Compound & Symmetry & Case & Method & Remark & Result \\
\hline
Pnma SnSe(100) on P42/nmc HfO2(100) & - & - & r2SCAN+rVV10 with HSE06 band edges & - & valence band offset (SnSe relative to HfO2) 2.99 eV; conduction band offset (SnSe relative to HfO2) -2.33 eV \\
ScTc2 & P6_3/mmc & - & anisotropic Eliashberg theory in r2SCAN & - & superconducting transition temperature from anisotropic Eliashberg theory with the r2SCAN functional 13.0 K \\
Ba2Zn6GaAl & C2/m & - & DFT (r2SCAN) & - & ρλ product along the least favorable axis 34.6 ×10⁻¹⁶ Ω m² \\
Sc2InN3 & I4/mmm & at 20 GPa & hybrid DFT (HSE06) & - & theoretical minimum direct band gap 1.543 eV \\
RbGdSe4 & P4/nbm & - & r2SCAN+rVV10 & - & theoretical band gap 0.86 eV \\
ordered AuGaSe1.5Te0.5 & C2 & - & hybrid DFT (HSE06) & - & theoretical band gap 0.82 eV \\
BiRuO4 & P2_1/c & - & DFT (r2SCAN) & without LO-TO splitting & highest-frequency Γ mode without LO–TO splitting 730 cm-1 \\
MgUF5 & C2/c & - & hybrid DFT (HSE06) & - & theoretical band gap 2.55 eV \\
PdIn2F5 & P4/mmm & +1% biaxial strain in the (001) plane & AM05 & - & DOS within ~0.2 eV of EF 0.066 states/eV per atom \\
hexagonal Pt2B (0001)/cubic MgAl2O4 (111) & - & - & r2SCAN+rVV10 with HSE06 band edges & this method failed a lab check: a barrier's change between two metals on one substrate & ΦBn 4.07 eV; ΦBp 3.20 eV \\
w-aluminium nitride & - & pair made of a Si dopant on an Al site and a N interstitial & PBE0 & the host may rearrange around Si_Al–N_i(-2) & (0/2-) charge transition level above the VBM 5.01 eV \\
DyOF & R-3m & interstitial H, in the growth that favours it most & r2SCAN with HSE06 band edges & - & formation energy with the Fermi level at midgap 1.59 eV \\
NiAgTe & P4/nmm & - & HISS & - & lowest Γ-point phonon frequency excluding acoustic modes (imaginary reported as negative) 61.05 cm-1 \\
L12 hafnium trialuminide & - & - & PBEsol + SOC & - & critical temperature Tc (Coulomb pseudopotential μ* = 0.10) 0.47 K; critical temperature Tc (Coulomb pseudopotential μ* = 0.16) 0.00 K \\
Cd2SeS & P-4m2 & - & r2SCAN+rVV10 & - & phonon contribution to the Helmholtz free energy (T = 50 K) 26 meV per atom; phonon contribution to the Helmholtz free energy (T = 100 K) 20 meV per atom; phonon contribution to the Helmholtz free energy (T = 200 K) -5 meV per atom; phonon contribution to the Helmholtz free energy (T = 298 K) -41 meV per atom; phonon contribution to the Helmholtz free energy (T = 600 K) -195 meV per atom; phonon contribution to the Helmholtz free energy (T = 1000 K) -459 meV per atom \\
SrTeO4 & Pbcn & at 300 K & DFT (r2SCAN) & - & 3rd-order/2nd-order force ratio in percent for thermal displacements with classical statistics 13; four-phonon share of heat-carrying phonon scattering in per cent 7; tunnelling contribution as a percentage of thermal conductivity 7 \\
PtGe6Se3Te4 & R3m & - & r2SCAN+rVV10 & - & atomic volume 24.4 Å^3/atom \\
Fr6BaCl8 & Fm-3m & - & r2SCAN+rVV10 shifted to the HSE06 gap & - & refractive index in the long-wavelength limit 1.57; high-frequency dielectric constant ε∞ 2.48; refractive index at 589 nm 1.59; Abbe number Vd 46; threshold energy for direct absorption of 1 per micrometer 5.92 eV; theoretical E_onset − Eg 0.21 eV \\
ordered CdTe0.5S0.5 & I-42d & - & r2SCAN + SOC & - & Seebeck coefficient S (undoped, DOS scattering, 600 K) -932 μV/K; Seebeck coefficient S (undoped, DOS scattering, 900 K) -618 μV/K \\
TcO(SO4) & C2/c & - & DFT (r2SCAN) & - & magnetization M 0.00 μ_B/atom \\
gamma-C2S & Pnma & neutral Si vacancy, Si-rich & DFT (r2SCAN) & - & change in total magnetic moment 0.0 μ_B \\
VMoTaO6 & P4_2nm & - & DFT (r2SCAN) & not the ground state; doubtful & atomic volume 11.0 Å^3/atom \\
PdIn8Sn2 & C2/m & - & DFT (r2SCAN) & - & C46 10.0 GPa \\
HgSnAs2 & I-42d & (211) surface & r2SCAN+rVV10 & - & surface energy 0.58 J m⁻² \\